According to PBEsol, tetragonal Co3Al intermetallic in #123 has a conventional cell volume of 43.75 Å³ and a number of atoms in the cell of 4.
At the r2SCAN level, monoclinic Ba12Pt2Ag5 intermetallic in #12 shows a conventional cell volume of 1725 Å³, a number of atoms in the cell of 38 and a volume per atom of 45.40 Å³.
According to r²SCAN+rVV10, K2CuFeCl6 in P4/mnc has a conventional cell volume (20 atoms) of 451.8 Å³ and a volume per atom of 22.59 Å³.
According to r2SCAN, tetragonal NbCrIr6 intermetallic in #123 has a conventional cell volume (8 atoms) of 115.3 Å³.
At the PBEsol level, rhombohedral Ag3Cu3Al2 intermetallic in #166 shows a conventional cell volume (hexagonal axes) of 339.8 Å³ and a number of formula units Z of 3.
At the PBE level, monoclinic Nb6C5 in C2/m shows a conventional cell volume of 269.2 Å³, a number of atoms in the cell of 22 and a volume per atom of 12.23 Å³.
At the PBE+D4 level, trigonal Al2SSe in #164 shows a conventional cell volume of 183.1 Å³, a number of formula units Z of 2 and a volume per atom of 22.89 Å³.
According to LDA+U, rhombohedral CuAlS2 (copper aluminum sulfide) in #166 has a conventional cell volume (hexagonal axes, Z = 3) of 214.1 Å³ and a volume per atom of 17.84 Å³.
At the rVV10 level, InSnCrCl6 in P3 shows a conventional cell volume (Z = 1) of 228.0 Å³.
According to HSE03, monoclinic RbNa2Ce3S6 (rubidium sodium cerium sulfide) in #12 has a conventional cell volume (24 atoms) of 652.7 Å³.
At the r2SCAN level, hexagonal La6InPb2 intermetallic in #189 shows a conventional cell volume of 310.9 Å³ and a number of atoms in the cell of 9.
According to PET-MAD-S 1.6 (machine-learned potential), Sc3Sb2Te in C2/m has a conventional cell volume (12 atoms) of 307.7 Å³.
At the r2SCAN level, L12 Ga3Sc shows a conventional cell volume of 68.08 Å³ and a number of formula units Z of 1.
At the r2SCAN level, monoclinic GeO4Sn in #7 shows a conventional cell volume of 202.4 Å³ and a number of atoms in the cell of 12.
According to BEEF-vdW, TiTa3Si2C6 in P3m1 has a conventional cell volume of 154.5 Å³ and a number of atoms in the cell of 12.
According to PBEsol, Sc3GeS2 in Immm has a conventional cell volume of 217.5 Å³ and a number of formula units Z of 2.
According to r2SCAN, LaBi2Pb in P4/mmm has a conventional cell volume of 125.3 Å³, a number of atoms in the cell of 4 and a volume per atom of 31.33 Å³.
According to PET-OMat-S (machine-learned potential), monoclinic Co2GeS2Se in #4 has a conventional cell volume (12 atoms) of 175.9 Å³ and a volume per atom of 14.66 Å³.
According to PBEsol, rhombohedral GdYPt2Sb2 (gadolinium yttrium platinum antimonide) in #160 has a conventional cell volume (hexagonal axes) of 421.3 Å³ and a number of formula units Z of 3.
At the PET-OMat-S (machine-learned potential) level, trigonal BaZrV2O8 (barium zirconium vanadium oxide) in #164 shows a conventional cell volume (12 atoms) of 209.5 Å³.
At the optB88-vdW level, cubic Cu in #225 shows a conventional cell volume (4 atoms) of 47.83 Å³ and a volume per atom of 11.96 Å³.
According to PBE, beta-quartz GeO2 has a conventional cell volume of 151.7 Å³ and a number of formula units Z of 3.
According to PBEsol, tetragonal RuPtNiAl3 intermetallic in #99 has a conventional cell volume (Z = 1) of 78.39 Å³.
According to MACE-MPA-0 (machine-learned potential), monoclinic TaNbSe5 (tantalum niobium selenide) in #6 has a conventional cell volume (7 atoms) of 197.8 Å³.
According to LDA, hexagonal BaCo3Cu2 intermetallic in #191 has a conventional cell volume (6 atoms) of 86.47 Å³ and a volume per atom of 14.41 Å³.
At the r2SCAN level, orthorhombic Hf4ZnN2 (hafnium zinc nitride) in #63 shows a conventional cell volume of 416.4 Å³, a number of formula units Z of 4 and a volume per atom of 14.87 Å³.
According to PBE+D3(BJ), tetragonal ZnO (zinc oxide) in #136 has a conventional cell volume of 100.8 Å³ and a number of atoms in the cell of 8.
At the PBE level, rhombohedral TiVMoC2 (titanium vanadium molybdenum carbide) in #160 shows a conventional cell volume (hexagonal axes, 15 atoms) of 168.3 Å³.
According to r2SCAN, orthorhombic GeS4Sn in #65 has a conventional cell volume (12 atoms) of 260.1 Å³.
According to PET-OMat-S (machine-learned potential), monoclinic Ge2N8SiSn3 in #12 has a conventional cell volume of 324.3 Å³ and a number of formula units Z of 2.
At the r²SCAN+rVV10 level, monoclinic HgCdS2 (mercury cadmium sulfide) in #11 shows a conventional cell volume of 193.9 Å³ and a number of formula units Z of 2.
According to LAK, Ni4Zn3Ge in Fmmm has a conventional cell volume (Z = 4) of 394.1 Å³.